DFT results

Within rVV10, O1-NiO2 [P-3m1] is found to have a cell volume of 29.97 Å³, a number of atoms in the cell of 3 and a volume per atom of 9.990 Å³. Within PBE, rhombohedral InCrO3 [R3c] is found to have a cell volume (hexagonal axes) of 337.7 Å³ and a number of formula units Z of 6. Within LDA, W2Cu [P-3m1] is found to have a cell volume (3 atoms) of 42.67 Å³. Within MS0, trigonal Pt3Au2 [P-3m1] is found to have a cell volume (Z = 1) of 77.43 Å³.